Simulation summary

With HSE, we obtain for GaO6SbZr (P4_2nm, no. 102) a theoretical direct gap Eg^dir of 4.41 eV, a theoretical Eg (with SOC) of 4.42 eV and a theoretical smallest same-k valence-to-conduction gap with SOC of 4.42 eV.
Calculations on CdIInSe (R3m, no. 160) with HSE yield a theoretical direct gap Eg^dir of 1.67 eV and a theoretical Eg (with SOC) of 1.50 eV.
With HSE, we obtain for ordered CaTe0.5Se0.5 (R-3m, no. 166) a theoretical direct gap Eg^dir of 3.29 eV, a theoretical Eg (with SOC) of 2.03 eV and a theoretical smallest same-k valence-to-conduction gap with SOC of 3.17 eV.
With r2SCAN+U, we obtain for MgMn2O12Sb4 (P1, no. 1) a theoretical direct gap Eg^dir of 1.98 eV and a theoretical Eg (with SOC) of 1.87 eV.
With HSE, we obtain for C7H7NO4S (P21/c) a theoretical direct gap Eg^dir of 3.87 eV and a theoretical Eg (with SOC) of 3.87 eV.
With HSE, we obtain for C4H16Br6N2Sn (Pnnm, no. 58) a theoretical direct gap Eg^dir of 2.83 eV, a theoretical Eg (with SOC) of 2.79 eV and a theoretical smallest same-k valence-to-conduction gap with SOC of 2.79 eV.
With HSE, we obtain for Cs2CuF6Hg (I4/mmm, no. 139) a theoretical direct gap Eg^dir of 4.28 eV and a theoretical Eg (with SOC) of 4.05 eV.
With HSE, we obtain for Bi2Na3ScTe6 (C2/m, no. 12) a theoretical direct gap Eg^dir of 2.27 eV, a theoretical Eg (with SOC) of 1.24 eV and a theoretical smallest same-k valence-to-conduction gap with SOC of 1.53 eV.
Calculations on C2H6AlCl3Se (Pbcm, no. 57) with HSE yield a theoretical direct gap Eg^dir of 6.10 eV and a theoretical Eg (with SOC) of 5.98 eV.
Calculations on Be2H8LiPu (P-3, no. 147) with HSE yield a theoretical direct gap Eg^dir of 1.69 eV.
With HSE, we obtain for SrCmIO6 (P-31c, no. 163) a theoretical direct gap Eg^dir of 3.75 eV and a theoretical Eg (with SOC) of 3.24 eV.
With HSE, we obtain for C16H8F6 (C2/c) a theoretical direct gap Eg^dir of 4.06 eV and a theoretical Eg (with SOC) of 4.06 eV.